First-principles data

## SrCaLa2Co [P4/mmm]
r2SCAN results
interstitial electron count per f.u.: 0.23